crystal	space group	case	theory	remark	result	lab value
TiV2PtN	P4/mmm, No. 123	-	r2SCAN	-	electric field gradient Vzz at Ti -5.93 ×10²¹ V/m²; Ti-site field-gradient asymmetry parameter 0.09; Ti quadrupolar coupling magnitude 35.4 MHz; highest nuclear quadrupole resonance frequency of titanium 7.58 MHz; electric field gradient Vzz at V -6.16 ×10²¹ V/m²; V-site field-gradient asymmetry parameter 0.06	-
TiNi4P2	P42/mnm, No. 136	-	r2SCAN	-	rigidity modulus 78.3 GPa; Young's modulus E 209 GPa; Poisson's ratio ν 0.33; ρ 7.09 g/cm^3; bulk modulus 208 GPa; universal elastic anisotropy (AU) 0.19	-
amorphous Sn13In10.9Si8.1Hf3.2O64.9	-	-	r2SCAN+rVV10	a learned potential made the glass	electronic dielectric constant 3.78; static dielectric constant ε0 12.6	-
Eu2CuS3	Pnma, No. 62	-	r2SCAN	-	net magnetic moment μ 2.17 Bohr magnetons per atom	-
HfTeSe4	-	Y substituting for Hf in a sheet, 16.7% Y	HSE06	doubtful	WF 6.16 eV	-
VOCl	Pmmn	-	HSE06+D3	-	heat of formation -2.29 eV atom⁻¹	formation enthalpy = -607 kJ/mol (298.15 K)
Ag2V2O7	C2/m, No. 12	-	r2SCAN	-	ρ 4.73 g/cm^3	-
BaHo2CuO5	Pnma	-	r2SCAN	-	elastic constant C44 62.9 GPa; elastic constant C55 95.0 GPa; elastic constant C66 58.0 GPa	-
CoAu2AgIn	P3m1	-	r2SCAN	-	net magnetic moment μ 0.33 Bohr magnetons per atom	-
GaAl2BP4	P3m1, No. 156	+1% (0001) biaxial strain	GFN1-xTB (tight binding)	-	E_strained − E_unstrained 2.126 meV per atom; average in-plane stress (σxx + σyy)/2 (tensile > 0) 1.729 GPa	-
MgBr2·2H2O	C2/m, No. 12	-	r2SCAN+rVV10 shifted to the HSE06 gap	-	direct optical absorption onset E_onset at 1 μm⁻¹ 5.90 eV; calculated offset of the absorption onset above the band gap 0.08 eV; direct optical absorption onset E_onset at 10 μm⁻¹ 6.71 eV; 589 nm absorption coefficient due to k-conserving transitions 0.00 per μm; ideal solar conversion efficiency of a 0.5 micron thick PV cell without phonon-assisted absorption 0.0 %	-
Fe3Pt	Pm-3n, No. 223	up-up-down magnetic order	HSE06	-	highest spin moment of any atom 3.325 μ_B	Fe3Pt (ordered fcc, Pm-3m): ordered moment = 2.7 μB (for Fe)
Sc2TiZnN	P4/mmm, No. 123	-	PBEsol	-	V/N 15.3 Å³ per atom	-
monoclinic copper germanium sulphide	Cc, No. 9	free holes	r2SCAN + spin-orbit coupling	The undoped crystal's own electrons and holes change the coefficient by 10 μV/K or more up to 10¹⁹ per cm³ at 600 K and up to 10¹⁹ at 900 K, and the second set's often at heavier doping and lower temperature too. Those values, of which some even have their sign reversed, hang on the gap, and on giving electrons and holes the same relaxation time. r2SCAN usually makes a gap too narrow. HSE06 gives these bands a gap of 1.20 eV	Seebeck coefficient S at T = 600 K and doping concentration 1e+18 cm⁻³ 174 μV K⁻¹; Seebeck coefficient S at T = 600 K and doping concentration 1e+19 cm⁻³ 470 μV K⁻¹; Seebeck coefficient S at T = 600 K and doping concentration 1e+20 cm⁻³ 291 μV K⁻¹; Seebeck coefficient S at T = 600 K and doping concentration 1e+21 cm⁻³ 126 μV K⁻¹	-
YNi12	I4/mmm, No. 139	-	r2SCAN	-	Y local moment -0.10 μ_B	-
bismuth platinate pyrochlore	-	Bi vacancy	r2SCAN with HSE06 band edges	-	transition level ε(0/−1) measured from the VBM 0.02 eV; transition level ε(0/−1) measured down from the CBM 2.07 eV; transition level ε(−1/−2) measured from the VBM 0.13 eV; transition level ε(−1/−2) measured down from the CBM 1.96 eV; transition level ε(−2/−3) measured from the VBM 0.19 eV; transition level ε(−2/−3) measured down from the CBM 1.90 eV	-